Calculations on CaS4Sc2Y (space group No. 10) with DFT (r2SCAN) yield an imaginary part of the interband dielectric function at 3 eV of 0.76 and an imaginary part of the interband dielectric function at 5 eV of 4.3. Calculations on Ti2Au3Zn (space group P-3m1) with DFT (r2SCAN) yield a formation energy of -0.4 eV per atom.